| Crystal | Space group | Theory | Remark | Result |
|---|---|---|---|---|
| LiMnH3 | Pm-3m | r2SCAN meta-GGA | - | unit-cell volume 41.10 Å³; number of atoms in the cell 5; volume per atom 8.220 Å³ |
| CdCo$_3$O$_4$ | Pm$\bar{3}$m | DFT (PBEsol) | not the ground state | unit-cell volume (8 atoms) 82.39 Å³ |
| PdIr$_2$Si$_2$ | C2/m | DFT (PBEsol) | - | unit-cell volume (Z = 2) 142.9 Å³ |
| Bi$_2$O$_3$ | P$\bar{4}$2$_1$c | DFT (PBEsol) | - | unit-cell volume (20 atoms) 335.1 Å³; volume per atom 16.75 Å³ |
| cubic AgCl6Cs2In | - | r2SCAN meta-GGA | - | unit-cell volume (Z = 4) 1162 Å³ |
| U$_3$Ru$_2$NiAl$_3$ | P$\bar{6}$2m | DFT (PBEsol) | - | unit-cell volume 156.1 Å³; number of formula units Z 1; volume per atom 17.34 Å³ |
| MgRu6P4 | P-6m2 | r2SCAN meta-GGA | - | unit-cell volume 149.3 Å³; number of formula units Z 1; volume per atom 13.57 Å³ |
| CsRbSCl$_6$ | P4/nmm | WC | - | unit-cell volume 495.9 Å³; number of atoms in the cell 18; volume per atom 27.55 Å³ |
| RbEr(SO$_4$)$_2$ | P$\bar{3}$ | r2SCAN meta-GGA | - | unit-cell volume (12 atoms) 195.4 Å³ |
| NaCl-type ScSb | - | PET-OMAD-S (machine-learned potential) | - | unit-cell volume 195.4 Å³; number of formula units Z 4 |
| ZrW$_2$NbC$_4$ | C2/m | r2SCAN meta-GGA | - | unit-cell volume 179.1 Å³; number of formula units Z 2; volume per atom 11.20 Å³ |
| ZnCdV$_2$O$_7$ | C2 | PET-OMat-S (machine-learned potential) | - | unit-cell volume 302.5 Å³; number of atoms in the cell 22; volume per atom 13.75 Å³ |
| Fe$_3$Co$_4$Pt$_3$ | P3m1 | r2SCAN meta-GGA | - | unit-cell volume 128.7 Å³; number of atoms in the cell 10 |
| AgGaTe$_2$ | C2 | r2SCAN+D3(BJ)-ATM | - | unit-cell volume (8 atoms) 242.2 Å³; volume per atom 30.28 Å³ |
| CsKAuP | P2$_1$/m | PBEsol+D3(BJ) | - | unit-cell volume (Z = 2) 224.5 Å³ |
| AgSc$_2$O$_2$(PO$_4$) | P2$_1$/c | r2SCAN+rVV10 | - | unit-cell volume 475.2 Å³; number of formula units Z 4 |